{"compound": "CuTe(001) on an AgGaS2(110) substrate", "method": "r2SCAN+rVV10", "minimum distance across the interface d_min [angstrom]": 3.48, "interfacial dipole energy [eV]": -0.16}
{"compound": "FeGa4La", "space_group": "Pmma", "method": "r²SCAN", "ΔEf [eV atom⁻¹]": -0.39}
{"compound": "BiPdY", "space_group": "P6_3mc", "method": "r²SCAN", "EFG tensor eigenvalue Vzz for Bi [×10²¹ V/m²]": 15.8, "EFG asymmetry parameter η at the Bi site": 0.00, "magnitude of the Bi quadrupole coupling constant [MHz]": 161, "frequency of the uppermost Bi NQR line [MHz]": 26.9}
{"compound": "NW2", "space_group": "P6_3/mmc", "system": "isolated Co solute atom", "method": "r²SCAN", "remark": "it replaces W", "solution energy at the solubility limit [eV]": 0.46, "misfit volume ΔV [Å³ per solute atom]": -3.4, "impurity magnetic moment [Bohr magnetons]": 1.4}
{"compound": "La3CuO2S3", "space_group": "Pnma", "system": "Co on Cu's site", "method": "HSE", "E(+1/0) - E_VBM [eV]": 1.19, "donor ionization energy (+1/0) [eV]": 0.64}
{"compound": "ordered Sr0.5Ca0.5SnO3", "space_group": "Pmn2_1", "system": "neutral tin monovacancy, Sn-rich", "method": "r²SCAN", "change in net magnetic moment [Bohr magnetons]": 0.0}
{"compound": "CaLiN", "space_group": "Pnma", "system": "at 300 K", "method": "r²SCAN", "lattice contribution to the thermal conductivity parallel to a [W/(m K)]": 8.2, "κ_lat (b axis) [W/(m K)]": 12, "LTC along the c-axis [W/(m K)]": 6.9}
{"compound": "Br6Ga2Pb", "space_group": "R3", "system": "-3% biaxial strain in the (0001) plane", "method": "GGA-PBEsol", "calculated bandgap [eV]": 2.53}
{"compound": "MoO6PdRu", "space_group": "Pnnn", "method": "r²SCAN", "density ρ [g/cm^3]": 6.39, "ΔE vs. competing phases [meV/atom]": 121, "atomization energy per atom [eV atom⁻¹]": 5.00, "DOS(EF) [per eV per atom]": 0.26}
{"compound": "B7Co4Nb3", "space_group": "Cmcm", "method": "r2SCAN + spin-orbit coupling", "spin contribution to the magnetization [T]": 0.12}
{"compound": "MnRh2Ga", "space_group": "Fm-3m", "method": "MACE-MPA-0 (machine-learned potential)", "shear modulus (VRH average) [GPa]": 79.25, "Young's modulus E in the Hill approximation [GPa]": 209.0, "C11 [GPa]": 259.4, "C12 [GPa]": 158.3, "C44 [GPa]": 107.1, "ν (Hill average)": 0.319}
{"compound": "Bi2NiO8Te", "space_group": "Cmmm", "method": "r2SCAN+U", "ΔEf [eV atom⁻¹]": -1.12}
{"compound": "Cs2GaH3P4O14", "space_group": "P21/c", "method": "r²SCAN", "Cs 5p orbital occupancy per atom": 6.0, "occupied Cs 5p band center relative to the valence band maximum [eV]": -5.53, "Ga 4s orbital occupancy per atom": 0.5, "occupied Ga 4s band center relative to the valence band maximum [eV]": -7.21, "Ga 4p orbital occupancy per atom": 0.8, "occupied Ga 4p band center relative to the valence band maximum [eV]": -5.09}
{"compound": "Mo3SeTe7V", "space_group": "P3m1", "system": "arsenic-on-tellurium substitution (site 6 of 7), 1 in 21", "method": "LDA", "remark": "doubtful: it includes the strain energy of another functional's geometry", "substitution energy E_sub [eV]": 0.59}
{"compound": "Mg2N3V", "space_group": "Cmc2_1", "system": "oxygen-on-nitrogen substitution, site 8b at 0.15 0.18 0.58", "method": "r2SCAN with HSE06 band edges", "remark": "further charges may be stable", "E(+1/0) - E_VBM [eV]": 2.29, "donor ionization energy (+1/0) [eV]": 0.77}
{"compound": "BaSrPb4", "space_group": "P21/m", "system": "2 + 2 superlattice", "method": "r²SCAN", "mean atomic volume [Å^3/atom]": 36.5}
{"compound": "ordered CsCl0.75Br0.25", "space_group": "Cmmm", "system": "sulfur-on-chlorine substitution (site 2 of 2), 1 in 12", "method": "GGA-PBEsol", "net μ_spin per cell [Bohr magnetons]": 1, "highest spin magnetic moment among all atomic sites [Bohr magnetons]": 0.877}
{"compound": "F5PbV", "space_group": "I4/m", "method": "r2SCAN+U", "hole effective mass along c [m₀]": 27}
{"compound": "AlCr2Mn", "space_group": "Immm", "method": "r²SCAN", "3d-projected local density of states at the Fermi level per eV per chromium atom": 0.69, "3d-projected local density of states at the Fermi level per eV per manganese atom": 0.63, "3p-projected local density of states at the Fermi level per eV per aluminum atom": 0.40}
{"compound": "Y3BiO3", "space_group": "C2/m", "system": "Cl on O's site, site 4i at 0.06 0 0.19", "method": "r2SCAN with HSE06 band edges", "E(+1/0) - E_VBM [eV]": 0.19, "donor ionization energy (+1/0) [eV]": 0.52, "acceptor ionization energy (0/−1) [eV]": 0.32, "E_CBM - E(0/−1) [eV]": 0.39}
{"compound": "CaVF4", "space_group": "I41md", "method": "r2SCAN + spin-orbit coupling", "magneto-crystalline anisotropy energy density K_MCA [MJ/m³]": -0.048, "magnetic anisotropy ΔE [meV per magnetic atom]": -0.025, "spin contribution to the magnetization [T]": 0.41}
{"compound": "BaZrSi2O7", "space_group": "P21/c", "system": "(100) surface, ending in O over O and Si", "method": "r²SCAN", "E_surf [J/m^2]": 0.91}
{"compound": "BaGa2La2Ni4", "space_group": "C2/m", "method": "r²SCAN", "EFG tensor eigenvalue Vzz for Ba [×10²¹ V/m²]": -19.7, "EFG asymmetry parameter η at the Ba site": 0.26, "magnitude of the Ba quadrupole coupling constant [MHz]": 112, "frequency of the uppermost Ba NQR line [MHz]": 56.8, "EFG tensor eigenvalue Vzz for La [×10²¹ V/m²]": 9.54, "EFG asymmetry parameter η at the La site": 0.68}
{"compound": "cristobalite-like GeSe2", "space_group": "I-42d", "experimental value": "GeSe2 (phase not stated): formation enthalpy = -93.2 kJ/mol (single crystal, 298.15 K, mean of two discrepant calorimetric methods, uncertainty 12 kJ/mol, fluorine combustion)", "method": "r2SCAN+rVV10", "ΔEf [eV atom⁻¹]": -0.30}